First-principles data

r2SCAN run on zinc silicate-IV, interstitial boron (Bᵢ) finished: V(host + one B atom) − V(host) = 15.9 Å³, M_tot(host cell + one B atom) − M_tot(host cell) = 0.00 μB